Cd3Te2Se (Cc), Te vacancy, site 4a at 0.38 0.25 0.64 by DD-RSH-CAM (remark: further charges may be stable) → transition level ε(2+/0) measured from the VBM 1.19 eV, transition level ε(2+/0) measured down from the CBM 0.69 eV
Zn3BeS4 (I-42m), vacant beryllium site by HSE (remark: further charges may be stable) → transition level ε(2+/0) measured from the VBM 0.56 eV, transition level ε(2+/0) measured down from the CBM 3.44 eV, transition level ε(0/2-) measured from the VBM 1.18 eV, transition level ε(0/2-) measured down from the CBM 2.82 eV
Hf2N2S (Immm), vacant sulfur site by r²SCAN with HSE06 band edges → transition level ε(2+/+) measured from the VBM 1.28 eV, transition level ε(2+/+) measured down from the CBM 1.92 eV, transition level ε(+/0) measured from the VBM 1.91 eV, transition level ε(+/0) measured down from the CBM 1.29 eV, transition level ε(0/-) measured from the VBM 2.78 eV, transition level ε(0/-) measured down from the CBM 0.42 eV
T-YTaO4, yttrium self-interstitial by r²SCAN with HSE06 band edges (remark: further charges may be stable) → transition level ε(3+/2+) measured from the VBM 3.98 eV, transition level ε(3+/2+) measured down from the CBM 2.07 eV, transition level ε(2+/+) measured from the VBM 4.24 eV, transition level ε(2+/+) measured down from the CBM 1.81 eV
CaV2O6 (C2/m), antisite vanadium on the calcium sublattice by HSE → transition level ε(3+/2+) measured from the VBM 0.66 eV, transition level ε(3+/2+) measured down from the CBM 3.85 eV, transition level ε(2+/+) measured from the VBM 1.85 eV, transition level ε(2+/+) measured down from the CBM 2.65 eV, transition level ε(+/0) measured from the VBM 3.47 eV, transition level ε(+/0) measured down from the CBM 1.04 eV
Sr2TeF2 (I4/mmm), N on Te's site by HSE → transition level ε(+/-) measured from the VBM 2.00 eV, transition level ε(+/-) measured down from the CBM 1.12 eV
Ge(TeO3)2 (P21/c), Cr on Te's site by DD-RSH-CAM → transition level ε(-/2-) measured from the VBM 5.12 eV, transition level ε(-/2-) measured down from the CBM 1.70 eV
CaBi4O9 (P2/c), O vacancy, site 2f at 0.5 0.43 0.25 by r²SCAN with HSE06 band edges (remark: further charges may be stable; From another starting structure this defect rearranged the whole cell, so a lower form exists, its energies are upper limits, and its levels may be wrong) → transition level ε(2+/0) measured from the VBM 1.28 eV, transition level ε(2+/0) measured down from the CBM 0.92 eV, transition level ε(0/-) measured from the VBM 1.56 eV, transition level ε(0/-) measured down from the CBM 0.64 eV, transition level ε(-/2-) measured from the VBM 1.94 eV, transition level ε(-/2-) measured down from the CBM 0.26 eV
SrMgSi (Pnma), silicon-site nitrogen by r²SCAN with HSE06 band edges → transition level ε(+/0) measured from the VBM 0.24 eV, transition level ε(+/0) measured down from the CBM 0.11 eV
RbYS2 (R-3m), antisite yttrium on the rubidium sublattice by DD-RSH-CAM (remark: further charges may be stable) → transition level ε(2+/+) measured from the VBM 3.38 eV, transition level ε(2+/+) measured down from the CBM 0.69 eV
MgHgS2 (P3m1), magnesium-site lithium by r²SCAN with HSE06 band edges → transition level ε(3+/-) measured from the VBM 0.31 eV, transition level ε(3+/-) measured down from the CBM 1.42 eV
half-Heusler LiAlGe, germanium-site boron by HSE → transition level ε(0/-) measured from the VBM 0.02 eV, transition level ε(0/-) measured down from the CBM 0.40 eV